Calculated properties

1. fluorite CaF₂: DFT (LDA) unit cell volume (12 atoms) 152.1 Å³, volume per atom 12.67 Å³
2. CaSrHf₂O₆ [P4/mmm]: DFT (r2SCAN) unit cell volume 136.5 Å³, number of atoms in the cell 10
3. CsSi [I4₁/acd]: r2SCAN+rVV10 unit cell volume (64 atoms) 2337 Å³
4. zincblende BeTe: DFT (LDA) unit cell volume (8 atoms) 171.6 Å³
5. RhAgCu₂ [Pmm2]: PET-OMAD-S (machine-learned potential) unit cell volume 53.43 Å³, number of formula units Z 1
6. BaZrO₃ [I4/mcm]: r2SCAN+D3(BJ)-ATM unit cell volume (Z = 4) 295.5 Å³
7. MnFeCo2 [P4/mmm]: DFT (r2SCAN) unit cell volume 45.92 Å³, number of formula units Z 1, volume per atom 11.48 Å³
8. InGaSbP₃ [P3m1]: PET-OMAD-S (machine-learned potential) unit cell volume (6 atoms) 146.5 Å³
9. Al₂TeS₄ [C2/m]: SevenNet-l3i5+D3(BJ) (machine-learned potential) (remark: doubtful: it relaxed to a cell whose proportions differ from the given one's by over 8%) unit cell volume (14 atoms) 312.6 Å³, volume per atom 22.33 Å³
10. α-SrUO₄: hybrid DFT (HSE06) unit cell volume (hexagonal axes, 18 atoms) 243.5 Å³
11. NaCaTiCl₆ [C2/c]: r2SCAN+U+rVV10 unit cell volume 900.0 Å³, number of formula units Z 4
12. Li₂WO₄ [R3̄]: hybrid DFT (HSE06) unit cell volume (hexagonal axes, 126 atoms) 1725 Å³
13. NiAl₂ [I4/mmm]: EAM (force field) unit cell volume 179.0 Å³, number of formula units Z 4, volume per atom 14.91 Å³
14. Cr5Fe3 [Cmmm]: DFT (r2SCAN) unit cell volume (16 atoms) 182.2 Å³
15. CuCrSnS₄ [P4₁22]: DFT (r2SCAN) unit cell volume (28 atoms) 528.1 Å³
16. Ta₄V₄Fe₃Co [P4/nbm]: DFT-PBEsol unit cell volume (Z = 2) 331.9 Å³, volume per atom 13.83 Å³
17. Ga₄NPAs₂ [R3m]: DFT-PBE unit cell volume (hexagonal axes, Z = 3) 478.9 Å³, volume per atom 19.95 Å³
18. K₂NbRhP₂ [Ibam]: r2SCAN+rVV10 unit cell volume (Z = 4) 536.9 Å³
19. Li3AuSe2 [R-3c]: DFT (r2SCAN) unit cell volume (hexagonal axes) 706.3 Å³, number of formula units Z 6
20. Janus SnSSe [P3m1]: rev-vdW-DF2 unit cell volume (Z = 1) 75.09 Å³
21. Ir₂PtNiAl₂ [P4mm]: DFT-PBEsol unit cell volume (6 atoms) 79.13 Å³
22. Y12Co5Ge [Immm]: DFT (r2SCAN) unit cell volume 875.9 Å³, number of formula units Z 2, volume per atom 24.33 Å³
23. RuRh₃Pt₄ [P4/mmm]: DFT-PBEsol unit cell volume 116.0 Å³, number of formula units Z 1, volume per atom 14.49 Å³
24. La₂Cu₃ZnSn₄ [P4̄m2]: MS2 unit cell volume 211.6 Å³, number of formula units Z 1, volume per atom 21.16 Å³